{"compound": "Zn2Au2Ti", "space_group": "Cmcm", "method": "r2SCAN", "volume of the conventional unit cell (20 atoms) [Å³]": 317.0}
{"compound": "SrAl5Ga", "space_group": "P4mm", "method": "MACE-MPA-0 (machine-learned potential)", "volume of the conventional unit cell [Å³]": 150.7, "number of formula units Z": 1}
{"compound": "SnSb2Te4", "space_group": "R-3m", "method": "rev-vdW-DF2", "volume of the conventional unit cell (hexagonal axes) [Å³]": 685.4, "number of atoms in the cell": 21}
{"compound": "yttrium orthoaluminate", "space_group": "R-3c", "method": "MACE-MPA-0+D3(BJ) (machine-learned potential)", "volume of the conventional unit cell (hexagonal axes) [Å³]": 305.0, "number of formula units Z": 6}
{"compound": "Ga5BP4Sb2", "space_group": "P3m1", "method": "PBEsol", "volume of the conventional unit cell (Z = 1) [Å³]": 253.5}
{"compound": "Ga2InFe3Mn6", "space_group": "Imm2", "method": "r2SCAN", "volume of the conventional unit cell [Å³]": 337.4, "number of formula units Z": 2, "volume per atom [Å³]": 14.06}
{"compound": "Cd5SSe3Te", "space_group": "R3m", "method": "HSE06", "volume of the conventional unit cell (hexagonal axes, 30 atoms) [Å³]": 883.5}
{"compound": "Ti2CaTeO8", "space_group": "C2/m", "method": "r2SCAN", "volume of the conventional unit cell [Å³]": 290.9, "number of formula units Z": 2}
{"compound": "PaIn2SrCl8", "space_group": "Pmmm", "method": "r2SCAN+rVV10", "volume of the conventional unit cell [Å³]": 346.8, "number of atoms in the cell": 12}
{"compound": "HfNi", "space_group": "P21/m", "method": "vdW-DF-cx", "volume of the conventional unit cell [Å³]": 63.23, "number of atoms in the cell": 4}
{"compound": "Cd3Be", "space_group": "P63/mmc", "method": "r2SCAN", "volume of the conventional unit cell [Å³]": 150.8, "number of formula units Z": 2}
{"compound": "WTiSe3Te", "space_group": "P3m1", "method": "PBE+D3(BJ)", "volume of the conventional unit cell (Z = 1) [Å³]": 128.4, "volume per atom [Å³]": 21.40}
{"compound": "InGaAl2PAs3", "space_group": "Amm2", "method": "PBEsol", "volume of the conventional unit cell [Å³]": 374.9, "number of formula units Z": 2}
{"compound": "Ta6As5P", "space_group": "P-62m", "method": "MACE-MPA-0 (machine-learned potential)", "volume of the conventional unit cell [Å³]": 203.9, "number of atoms in the cell": 12, "volume per atom [Å³]": 16.99}
{"compound": "Pt2SbS4", "space_group": "I41/a", "method": "r2SCAN", "volume of the conventional unit cell [Å³]": 538.4, "number of atoms in the cell": 28}
{"compound": "calcium zirconate", "space_group": "Cm", "method": "r2SCAN", "volume of the conventional unit cell [Å³]": 392.5, "number of formula units Z": 6, "volume per atom [Å³]": 13.08}
{"compound": "Al2Zn11Mg10Si21P44", "space_group": "C2", "method": "LAK", "volume of the conventional unit cell (352 atoms) [Å³]": 7132}
{"compound": "Ir7Sc3P4", "space_group": "C2/m", "method": "r2SCAN", "volume of the conventional unit cell [Å³]": 416.1, "number of formula units Z": 2, "volume per atom [Å³]": 14.86}
{"compound": "HfGeSe", "space_group": "P4/nmm", "method": "PET-OMat-S (machine-learned potential)", "volume of the conventional unit cell (6 atoms) [Å³]": 114.2, "volume per atom [Å³]": 19.03}
{"compound": "Pb3S2Se", "space_group": "I4/mmm", "method": "LDA", "volume of the conventional unit cell (Z = 2) [Å³]": 316.5}
{"compound": "Ge3SeTe2", "space_group": "P3m1", "method": "rev-vdW-DF2", "volume of the conventional unit cell (Z = 1) [Å³]": 155.8, "volume per atom [Å³]": 25.97}
{"compound": "TlTa4Te2", "space_group": "I4/mmm", "method": "r2SCAN", "volume of the conventional unit cell (14 atoms) [Å³]": 344.3, "volume per atom [Å³]": 24.59}
{"compound": "AgCuCa10", "space_group": "I4/mmm", "method": "PET-OMat-S (machine-learned potential)", "volume of the conventional unit cell (Z = 2) [Å³]": 860.1}
{"compound": "rubidium hexafluorophosphate", "space_group": "R-3", "method": "r2SCAN+D4", "volume of the conventional unit cell (hexagonal axes) [Å³]": 333.1, "number of atoms in the cell": 24}
{"compound": "TiOS", "space_group": "P213", "method": "PET-OMAD-S (machine-learned potential)", "volume of the conventional unit cell [Å³]": 154.6, "number of formula units Z": 4, "volume per atom [Å³]": 12.89}
{"compound": "Hf6Sc9BaRb2N18", "space_group": "P-31m", "method": "r2SCAN", "volume of the conventional unit cell (36 atoms) [Å³]": 459.4}
{"compound": "GaZn3Ni3Sb", "space_group": "Amm2", "method": "LDA", "volume of the conventional unit cell (Z = 2) [Å³]": 210.4}
{"compound": "LiIBr2", "space_group": "P63/mmc", "method": "HISS", "volume of the conventional unit cell [Å³]": 248.9, "number of formula units Z": 2}
{"compound": "AgCaSeI", "space_group": "R-3m", "method": "HSE06+D3", "volume of the conventional unit cell (hexagonal axes) [Å³]": 710.1, "number of formula units Z": 6}
{"compound": "GaFe2LaCa2O8", "space_group": "Pm", "method": "r2SCAN", "volume of the conventional unit cell [Å³]": 341.0, "number of formula units Z": 2, "volume per atom [Å³]": 12.18}
{"compound": "Al2PtTi6", "space_group": "P-62m", "method": "r2SCAN", "volume of the conventional unit cell (Z = 1) [Å³]": 151.3}
{"compound": "MnNb8O7", "space_group": "P4/mmm", "method": "r2SCAN", "volume of the conventional unit cell [Å³]": 204.6, "number of atoms in the cell": 16}